First-principles data

formula  space group  system  method  remark  impurity solution energy relative to its pure element [eV]
cubic titanium trialuminide  -  dilute Au solute  r²SCAN  it replaces Al; with a chemical potential of -0.22 eV for the replaced atom  -1.20
niobium mononitride  Fm-3m  dilute Rh solute  r²SCAN  it replaces N; with a chemical potential of -1.78 eV for the replaced atom  2.67